Within r²SCAN with HSE06 band edges, Sb at the Ge position (Sb(Ge)) in Ge7Si25 (P1, No. 1) (at (1.0, 0.99, 0.25) on Wyckoff site 1a, growth optimized to form this defect) is found to have a formation energy at the VBM for charge state +1 of 0.17 eV and a formation energy at the VBM for charge state 0 of 1.21 eV.
Rb3CuHg2Cl8 (P-3m1, No. 164) was studied in r²SCAN+rVV10, where its energy spacing of the two uppermost valence bands equals 0.00 eV.
ScNi3Si2 (P6/mmm, No. 191) was studied in r²SCAN, where its volume-normalised absorption cross-section of a small spherical particle in water over 400–700 nm equals 15 μm²/μm³ and its volume-normalised absorption cross-section of a small spherical particle in water over 700–1350 nm equals 6.9 μm²/μm³.
La2Sc2CBi2 (I4/mmm, No. 139) was studied in r²SCAN+rVV10, where its n(La 5d) per atom summed over filled states equals 2.2, its n(La 4f) per atom summed over filled states equals 0.2, its DOS-weighted average of E − E_F over occupied La 4f states equals -1.91 eV, its n(Sc 3d) per atom summed over filled states equals 1.7, its DOS-weighted average of E − E_F over occupied Sc 3d states equals -2.40 eV and its n(C 2p) per atom summed over filled states equals 3.4.
Within r²SCAN, V12Pt3Si (Pmmm, No. 47) is found to have a product of resistivity and electron mean free path along the least favourable axis of 21.3 ×10⁻¹⁶ Ω m².
half-Heusler HoPtSb was studied in r²SCAN, where its strongest IR peak position equals 128 1/cm, its I_IR of the strongest band equals 72.4 km/mol, its infrared intensity sum equals 111 km/mol and its highest infrared-active longitudinal optical mode frequency equals 153 1/cm.
Within r²SCAN+rVV10 with HSE06 band edges, a MoC(11-20) contact to Ag2ZnSnS4(103) (remark: this method failed a lab check: a barrier's change between two metals on one substrate) is found to have an electron injection barrier of 0.87 eV and a hole injection barrier of 0.45 eV.
Within r²SCAN+rVV10, the (1 0 0) face of Ag3CuTeS (I213, No. 199) (remark: perhaps lowered by a distortion) is found to have a surface energy γ of 0.50 J/m2.
ZrSe2S (P21/m, No. 11) was studied in r²SCAN+rVV10, where its strain ε of the layer when freed from the bulk equals 0.0 %, its bulk layer spacing d equals 9.22 Å and its min. interlayer contact length equals 3.82 Å.
Ba2PtCu6Ga (R-3m, No. 166) was studied in r²SCAN, where its d_NN(Cu–Ga) equals 2.35 Å, its d_NN(Pt–Cu) equals 2.54 Å and its d_NN(Ba–Cu) equals 3.25 Å.
Within PBEsol, HfTiMoCu (F-43m, No. 216) (remark: without LO-TO splitting) is found to have a top zone-centre optical mode of 238 1/cm.
Within r²SCAN, Sr2Ag5Zn5 (Pmmm, No. 47) is found to have a density of states at the Fermi level of 0.39 per eV per atom.
Within r²SCAN+rVV10, ScZrN2 (R-3m) (partner: Cu(111)) is found to have a r2SCAN+rVV10 work of adhesion W_ad with Cu(111) of 1.88 J/m2, a r2SCAN+rVV10 wetting ratio with Cu(111) of 0.50 and an excess energy per unit area of the interface with copper (111) at the r²SCAN+rVV10 level of 1.77 J/m2.
Ag3Au (I4/mmm, No. 139) was studied in r²SCAN, where its density of states at the Fermi level equals 0.25 per eV per atom.
Ca vacancy in antiperovskite Ca3SnO (Pm-3m) was studied in HSE06, where its acceptor ionization energy (0/−) equals 0.00 eV, its (0/−) charge transition level below the CBM equals 0.37 eV, its (−/2−) charge transition level above the VBM equals 0.01 eV and its (−/2−) charge transition level below the CBM equals 0.35 eV.
Within r²SCAN+rVV10, PbBi6S10 (R-3m) is found to have an electron effective mass m* of 0.27 mₑ.
Fr2TeS2 (Cmc21, No. 36) was studied in r²SCAN+rVV10 shifted to the HSE06 gap, where its long-wavelength refractive index equals 2.22, its clamped-ion dielectric permittivity ε(∞) equals 4.93, its real refractive index (589 nm) equals 2.49, its long-wavelength refractive-index anisotropy equals 0.371, its birefringence at 589 nm equals 0.583 and its absorption threshold for vertical transitions at α = 1 μm⁻¹ equals 2.18 eV.
CaBiSiS4 (P4/nnc, No. 126) was studied in r²SCAN, where its atomic volume equals 28.8 A^3/atom.
wurtzite-derived cadmium germanium nitride (calculated at 600 K) was studied in r²SCAN, where its third-order anharmonic force in classically sampled thermal configurations as a percent of the harmonic force equals 21, its four-phonon scattering as a percentage of all scattering of heat-carrying phonons equals 9 and its wave-like tunneling share of κ_L in percent equals 2.
The (101) surface of Al2GeSe (I-42d) (ending in half a plane of Al over Se, from the bulk band edges) was studied in HSE06, where its valence band maximum below the vacuum level equals 5.33 eV.
A neutral Mn monovacancy (V(Mn)) in Sr6YMn(BO3)6 (P-1, No. 2) (Mn-rich regime) was studied in r²SCAN+U, where its E_f equals 5.70 eV.
CsBrI2 (R-3m, No. 166) was studied in GW (G₀W₀@r²SCAN), where its calculated minimum vertical band gap equals 3.712 eV.
Pd2Pt6Al (P42/mnm) was studied in r²SCAN, where its reflectance at a wavelength of 450 nm equals 63 %, its reflectance at a wavelength of 550 nm equals 70 %, its reflectance at a wavelength of 633 nm equals 73 % and its reflectance at a wavelength of 650 nm equals 73 %.
Within r²SCAN, Cu2HgSnSe2S2 (C2, No. 5) is found to have a d_NN(Cu–S) of 2.28 Å, a d_NN(Cu–Se) of 2.45 Å, a d_NN(Sn–S) of 2.46 Å and a d_NN(Hg–S) of 2.59 Å.